CdMg2Bi2 (P-3m1) by TPSS → cell volume V (5 atoms) 145.0 Å³
RbNaMn2P2 (P4mm) by r2SCAN+rVV10 → cell volume 135.1 Å³, number of atoms in the cell 6
dolomite-type BaB2SnO6 by r2SCAN → volume of the unit cell (hexagonal axes, Z = 3) 390.7 Å³
BaNbNO2 (P4mm) by PBEsol → cell volume 71.20 Å³, number of formula units Z 1
C15H16N2S (P-1) by r2SCAN+rVV10 → unit-cell volume (68 atoms) 641.9 Å³
LaPdSb (P6_3/mmc) by PBEsol → conventional cell volume (Z = 4) 294.7 Å³
cubic perovskite CsMgF3 by WC → volume of the unit cell 73.47 Å³, number of formula units Z 1
ZrNbZn (I4mm) by PBEsol → unit cell volume 106.0 Å³, number of formula units Z 2
Ce2Te3 (Pnma) by r2SCAN → unit-cell volume 678.0 Å³, number of formula units Z 4
LiBF4 (Cmcm) by r2SCAN → volume of the unit cell 246.5 Å³, number of atoms in the cell 24
LiMgZnBeScSe5 (Pm) by r2SCAN → conventional cell volume (Z = 2) 411.0 Å³
SiC2N4 (Pn-3m) by PET-MAD-S 1.6 (machine-learned potential) → cell volume (Z = 2) 291.4 Å³
K7MnAs4 (Pmn2_1) by PBE → volume of the conventional unit cell (24 atoms) 794.9 Å³
Mn2CoGa3 (P4/mmm) by PET-OMat-S (machine-learned potential) → unit cell volume (6 atoms) 77.85 Å³, volume per atom 12.98 Å³
Li2ZrF6 (P-31m) by HSE06 → conventional cell volume 100.5 Å³, number of atoms in the cell 9
WRh3 (Pm-3m) by HSEsol → volume of the unit cell 54.38 Å³, number of formula units Z 1